First-principles data

formula, symmetry, theory, atomic volume [Å³ per atom]
ScBS₃, "R-3c, No. 167", DFT (PBEsol), 18.7
Zn₂ZrTi₂SnO₁₀, "Cm, No. 8", r2SCAN meta-GGA, 12.4
BaCuScTe2Se, Cmcm, r2SCAN+rVV10, 27.0
CaSc2Ni3, P4/mmm, DFT (PBEsol), 16.5
CsAgAcBr5, C2/c, r2SCAN+rVV10, 39.9
CaPdGa₁₁, "C2/m, No. 12", r2SCAN meta-GGA, 18.4
Tl₃Ca₄O₉, "C2/m, No. 12", r2SCAN+rVV10, 13.8
TiGe₇O₁₆, "Cmmm, No. 65", r2SCAN meta-GGA, 9.4